DFT results

LDA run on SnAs3 [Pmm2] finished: unit cell volume = 86.70 Å³, number of formula units Z = 1
GGA-PBEsol run on VTaO4 [Cmc21] finished: unit cell volume (Z = 4) = 273.8 Å³
r²SCAN+rVV10 run on IrAg2Br6 [P-31m] finished: volume of the conventional unit cell = 240.3 Å³, number of atoms in the cell = 9
r²SCAN run on PdTa4 [Fmmm] finished: volume of the conventional unit cell (Z = 4) = 346.6 Å³
PET-OMat-S (machine-learned potential) run on GaHf2N [R-3m] finished: unit cell volume (hexagonal axes, 12 atoms) = 187.1 Å³
PBE+U run on V3FeLi2O10 [Pm] finished: unit cell volume (Z = 1) = 209.1 Å³, volume per atom = 13.07 Å³
r²SCAN run on ZrAgYS4 [Imma] finished: unit-cell volume (28 atoms) = 662.5 Å³
GGA-PBEsol run on L12 Pt3Mn [Pm-3m] finished: volume of the conventional unit cell = 58.05 Å³, number of formula units Z = 1, volume per atom = 14.51 Å³
GGA-PBEsol run on B2Al6N4Sb3As [Cm] finished: volume of the unit cell (32 atoms) = 547.9 Å³
r²SCAN+D4 run on UCu4O5 [I4/m] finished: unit cell volume (Z = 2) = 233.1 Å³
r²SCAN run on Ge3SeTe2 [Immm] finished: conventional cell volume = 301.1 Å³, number of atoms in the cell = 12
HSE06+D3(BJ) run on Hg3As2I2 [C2/m] finished: volume of the conventional unit cell (14 atoms) = 415.5 Å³